According to r2SCAN meta-GGA, HfNbGe (I4/mmm) has a L* (CIELAB colour) of 79, an a* (CIELAB colour) of -2, a b* of 4 and a C* value in CIELAB color space of 5.

According to vdW-DF3-opt2, Bi12TiO20 (I23) has a compression modulus of 60 GPa.